Calculated properties

Formula  Space group  expt.  Functional  Result
Zr3CP  Cmcm  -  r2SCAN  energy above the convex hull 0.0 meV per atom; crystal binding energy relative to isolated atoms 6.79 eV/atom; D(EF) 0.38 per eV per atom; Sommerfeld constant without mass enhancement 4.55 mJ/(mol K²); density 6.31 g cm⁻³
MnPdSi  P-62m  -  r2SCAN  energy above the convex hull 1 meV per atom; crystal binding energy relative to isolated atoms 4.53 eV/atom; D(EF) 0.22 per eV per atom; Sommerfeld constant without mass enhancement 1.56 mJ/(mol K²); density 7.34 g cm⁻³
Au13Ge2  P-1  -  r2SCAN  energy above the convex hull 71 meV per atom; crystal binding energy relative to isolated atoms 3.41 eV/atom; D(EF) 0.26 per eV per atom; Sommerfeld constant without mass enhancement 9.2 mJ/(mol K²); density 16.44 g cm⁻³; formation energy with SOC 0.073 eV/atom
TiPdPtCu  I-4m2  -  r2SCAN  energy above the convex hull 0.0 meV per atom; crystal binding energy relative to isolated atoms 5.28 eV/atom; D(EF) 0.43 per eV per atom; Sommerfeld constant without mass enhancement 4.08 mJ/(mol K²); density 12.12 g cm⁻³; formation energy with SOC -0.681 eV/atom
CrPdPt3  C2/m  -  r2SCAN  energy above the convex hull 57 meV per atom; crystal binding energy relative to isolated atoms 5.14 eV/atom; D(EF) 0.90 per eV per atom; Sommerfeld constant without mass enhancement 10.60 mJ/(mol K²); density 16.64 g cm⁻³; formation energy with SOC -0.206 eV/atom
Sr2Pt6GeAs  C2/m  -  r2SCAN  energy above the convex hull 86 meV per atom; crystal binding energy relative to isolated atoms 5.17 eV/atom; D(EF) 0.33 per eV per atom; Sommerfeld constant without mass enhancement 7.7 mJ/(mol K²); density 11.83 g cm⁻³; formation energy with SOC -0.685 eV/atom
cubic Laves phase ScCo2  -  Sommerfeld coefficient = 18.39 mJ/(mol K²) (zero field, at 0 K, low-temperature heat capacity)  r2SCAN  energy above the convex hull 0.0 meV per atom; crystal binding energy relative to isolated atoms 4.77 eV/atom; D(EF) 0.98 per eV per atom; Sommerfeld constant without mass enhancement 6.96 mJ/(mol K²); density 6.60 g cm⁻³
Nb5Mo  Cmmm  -  r2SCAN  energy above the convex hull 13 meV per atom; crystal binding energy relative to isolated atoms 6.34 eV/atom; D(EF) 1.20 per eV per atom; Sommerfeld constant without mass enhancement 16.98 mJ/(mol K²); density 8.84 g cm⁻³
ZrTi2Pd8  C2/m  -  r2SCAN  energy above the convex hull 65 meV per atom; crystal binding energy relative to isolated atoms 5.01 eV/atom; D(EF) 0.57 per eV per atom; Sommerfeld constant without mass enhancement 14.7 mJ/(mol K²); density 10.12 g cm⁻³
La2Ni2Pd5In  P4/mbm  -  r2SCAN  energy above the convex hull 23 meV per atom; crystal binding energy relative to isolated atoms 4.66 eV/atom; D(EF) 0.40 per eV per atom; Sommerfeld constant without mass enhancement 9.5 mJ/(mol K²); density 9.73 g cm⁻³
Zr2TiC2  C2/m  -  r2SCAN  energy above the convex hull 65 meV per atom; crystal binding energy relative to isolated atoms 7.08 eV/atom; D(EF) 0.35 per eV per atom; Sommerfeld constant without mass enhancement 4.10 mJ/(mol K²); density 5.80 g cm⁻³
Y6SnS4  Cmcm  -  r2SCAN  energy above the convex hull 11 meV per atom; crystal binding energy relative to isolated atoms 5.47 eV/atom; D(EF) 0.41 per eV per atom; Sommerfeld constant without mass enhancement 10.6 mJ/(mol K²); density 5.00 g cm⁻³; formation energy with SOC -1.853 eV/atom
Y2Zn2Sn  Cmmm  -  r2SCAN  energy above the convex hull 59 meV per atom; crystal binding energy relative to isolated atoms 3.46 eV/atom; D(EF) 0.67 per eV per atom; Sommerfeld constant without mass enhancement 7.90 mJ/(mol K²); density 6.35 g cm⁻³; formation energy with SOC -0.575 eV/atom
FePdPt2  P4/mmm  -  r2SCAN  energy above the convex hull 0.0 meV per atom; crystal binding energy relative to isolated atoms 5.29 eV/atom; D(EF) 0.65 per eV per atom; Sommerfeld constant without mass enhancement 6.08 mJ/(mol K²); density 15.79 g cm⁻³; formation energy with SOC -0.244 eV/atom
Y3RhPt2Ga2Sn  Amm2  -  r2SCAN  energy above the convex hull 22 meV per atom; crystal binding energy relative to isolated atoms 5.34 eV/atom; D(EF) 0.66 per eV per atom; Sommerfeld constant without mass enhancement 14.04 mJ/(mol K²); density 9.37 g cm⁻³; formation energy with SOC -1.096 eV/atom
La3Ir2CuIn3  P-62m  -  r2SCAN  energy above the convex hull 0.0 meV per atom; crystal binding energy relative to isolated atoms 4.81 eV/atom; D(EF) 0.64 per eV per atom; Sommerfeld constant without mass enhancement 13.59 mJ/(mol K²); density 9.65 g cm⁻³; formation energy with SOC -0.676 eV/atom
Y2RuAu  P4/mmm  -  r2SCAN  energy above the convex hull 0.0 meV per atom; crystal binding energy relative to isolated atoms 5.16 eV/atom; D(EF) 0.54 per eV per atom; Sommerfeld constant without mass enhancement 5.08 mJ/(mol K²); density 9.28 g cm⁻³; formation energy with SOC -0.680 eV/atom
Rh4SiSb3  Pm  -  r2SCAN  energy above the convex hull 59 meV per atom; crystal binding energy relative to isolated atoms 4.82 eV/atom; D(EF) 0.34 per eV per atom; Sommerfeld constant without mass enhancement 6.40 mJ/(mol K²); density 9.56 g cm⁻³; formation energy with SOC -0.559 eV/atom
Mg2Ni3Cu  R-3m  -  r2SCAN  energy above the convex hull 19 meV per atom; crystal binding energy relative to isolated atoms 3.68 eV/atom; D(EF) 0.71 per eV per atom; Sommerfeld constant without mass enhancement 10.08 mJ/(mol K²); density 6.09 g cm⁻³
GaAl2Ge  R3m  -  r2SCAN  energy above the convex hull 112 meV per atom; crystal binding energy relative to isolated atoms 3.36 eV/atom; D(EF) 0.23 per eV per atom; Sommerfeld constant without mass enhancement 2.12 mJ/(mol K²); density 4.32 g cm⁻³
TiVC  P3m1  -  r2SCAN  energy above the convex hull 97 meV per atom; crystal binding energy relative to isolated atoms 6.26 eV/atom; D(EF) 0.62 per eV per atom; Sommerfeld constant without mass enhancement 4.38 mJ/(mol K²); density 5.17 g cm⁻³
Ni2PdGa3  P4/mmm  -  r2SCAN  energy above the convex hull 71 meV per atom; crystal binding energy relative to isolated atoms 4.07 eV/atom; D(EF) 0.39 per eV per atom; Sommerfeld constant without mass enhancement 5.46 mJ/(mol K²); density 9.38 g cm⁻³
BaNi4Si4  I4/m  -  r2SCAN  energy above the convex hull 70 meV per atom; crystal binding energy relative to isolated atoms 4.84 eV/atom; D(EF) 0.48 per eV per atom; Sommerfeld constant without mass enhancement 10.26 mJ/(mol K²); density 5.88 g cm⁻³
LaY2Pd2  P4/mbm  -  r2SCAN  energy above the convex hull 82 meV per atom; crystal binding energy relative to isolated atoms 4.73 eV/atom; D(EF) 1.14 per eV per atom; Sommerfeld constant without mass enhancement 13.45 mJ/(mol K²); density 7.04 g cm⁻³